At the Boltzmann equation in r2SCAN+U, with Cd's mass set to 63.5 level, Rb2Cu9CdV6O26 in #6 (temperature: 300, mass of: Cd, mass: 63.5) shows an average phonon linewidth-to-frequency ratio at 300 K from the r2SCAN+U Boltzmann transport equation with the mass of one element modified of 7.83 %, a relative coherence contribution to the lattice thermal conductivity at 300 K (BTE, r2SCAN+U, mass of one element modified) of 60.86 %, a 4ph share of the total scattering rate of heat-carrying phonons at 300 K (r2SCAN+U phonon BTE, mass substitution on one element) of 26.9 % and a mean free path above which phonons carry half of the heat at 300 K (Boltzmann transport equation, r²SCAN+U, altered mass for one element) of 4.0 nm.